First-principles data

amorphous Sb34Ga19Te47 by r2SCAN+rVV10 (remark: a learned potential made the glass) → volumetric mass density 5.722 g/cm³, elastic modulus (E) 27.887 GPa, mean coordination 2.987, average distance between bonded atoms 2.785 angstrom, formation energy E_f -0.099 eV atom⁻¹